DFT results

compound	symmetry	theory	energy above the ground-state hull [meV/atom]	E_coh [eV per atom]	crystal density [g/cc]	E_form (SOC) [eV per atom]
Ce5NaTe8	#82	r2SCAN+rVV10	0.0	4.76	6.57	-1.682